Task: estimate the DFT (PBEsol) result for GeTa (#216).
Answer: volume of the conventional unit cell (Z = 4) 193.9 Å³

Task: estimate the non-SCC DFTB (tight binding) result for SiO2 (Pna21).
Answer: volume of the conventional unit cell (12 atoms) 167.2 Å³

Q: What does DFT (PBEsol) give for N4Ta3W3 (#99)?
A: The volume of the conventional unit cell is 114.7 Å³, the number of atoms in the cell is 10 and the volume per atom is 11.47 Å³.

Q: What does r2SCAN meta-GGA give for Zr2Nb6C7 (Fm-3m)?
A: The volume of the conventional unit cell (60 atoms) is 742.8 Å³ and the volume per atom is 12.38 Å³.

Task: estimate the r2SCAN meta-GGA result for GeMgNi (#62).
Answer: volume of the conventional unit cell (12 atoms) 179.4 Å³

Q: What does r2SCAN meta-GGA give for Au3BiO6 (Cmmm)?
A: The volume of the conventional unit cell (20 atoms) is 277.8 Å³.

Task: estimate the DFT (PBEsol) result for PZT 50/50 (Pb2ZrTiO6) (#99).
Answer: volume of the conventional unit cell 135.4 Å³ and number of atoms in the cell 10

Q: What does DFT (PBE) give for Cs2Ga4Ir3Li (#139)?
A: The volume of the conventional unit cell (20 atoms) is 557.8 Å³ and the volume per atom is 27.89 Å³.

Q: What does rMS-RPBEl give for ZnIn2SiO6 (R3)?
A: The volume of the conventional unit cell (hexagonal axes) is 333.1 Å³ and the number of atoms in the cell is 30.

Task: estimate the DFT (PBEsol) result for Ge2N8SiSnZn4 (#1).
Answer: volume of the conventional unit cell 184.6 Å³ and number of formula units Z 1

Task: estimate the r2SCAN meta-GGA result for VMnGa2 (F-43m) (remark: doubtful: a missing or small moment may come from starting with too little spin, or none).
Answer: volume of the conventional unit cell (16 atoms) 203.8 Å³

Task: estimate the r2SCAN meta-GGA result for Cd2Se3Sn (#164).
Answer: volume of the conventional unit cell 146.6 Å³, number of atoms in the cell 6 and volume per atom 24.44 Å³

Task: estimate the r2SCAN meta-GGA result for iridium monosilicide (IrSi) (#59).
Answer: volume of the conventional unit cell (4 atoms) 54.48 Å³ and volume per atom 13.62 Å³

Task: estimate the optB88-vdW result for cobalt monogermanide (CoGe) (#62).
Answer: volume of the conventional unit cell (8 atoms) 108.4 Å³

Q: What does DFT (PBE) give for Mn3NaO6 (#1)?
A: The volume of the conventional unit cell (20 atoms) is 225.8 Å³.

Q: What does r2SCAN meta-GGA give for MgIr2Sn2 (Pmmn)?
A: The volume of the conventional unit cell is 188.0 Å³ and the number of atoms in the cell is 10.